Calculated properties

According to DFT-r2SCAN, Sr2MgAu2Zn (space group Ibam, #72) has an incompressibility of 46 GPa.
At the DFT-r2SCAN level, Rb4RhO4 (space group I4/m, #87) shows an electric field gradient Vzz at O of -7.61 ×10²¹ V/m², a quadrupole asymmetry parameter for oxygen of 0.15, an O quadrupolar coupling constant CQ (absolute value) of 4.71 MHz and a maximum oxygen nuclear quadrupole resonance (NQR) frequency of 1.41 MHz.